Computed values

## MgTaCo2 (P4/mmm)
DFT (PBEsol) results
cell volume V: 55.37 Å³
number of formula units Z: 1

## CdS (cadmium monosulfide) (P3m1)
DFT-LDA results
cell volume V (Z = 10): 473.2 Å³

## Al1 Ni5 (P4/mmm)
EAM (force field) results
remark: doubtful: it relaxed to a cell whose proportions differ from the given one's by over 8%
cell volume V (6 atoms): 71.62 Å³

## Al6 In1 N7 (R3m)
r²SCAN+D3(BJ) results
cell volume V (hexagonal axes): 462.3 Å³
number of formula units Z: 3

## F6 Na3 Zn1 (R3)
DFT (PBEsol) results
cell volume V (hexagonal axes): 389.2 Å³
number of atoms in the cell: 30
volume per atom: 12.97 Å³

## Sr2RhHfO6 (Fm-3m)
r2SCAN meta-GGA results
cell volume V (Z = 4): 515.6 Å³
volume per atom: 12.89 Å³

## Ga2 La2 O2 S1 Se3 (Pmc21)
r2SCAN meta-GGA results
cell volume V: 400.6 Å³
number of atoms in the cell: 20
volume per atom: 20.03 Å³

## β-lithium tetrathiophosphate
r2SCAN meta-GGA results
cell volume V: 646.7 Å³
number of formula units Z: 4